Calculated properties

Q: What does r2SCAN+rVV10 give for CuTe3 (space group R-3m)?
A: The formation energy is 0.05 eV/atom.

Q: What does DFT (r2SCAN) give for Ca2Rh4Sn3 (space group Cmce)?
A: The formation energy is -0.65 eV/atom.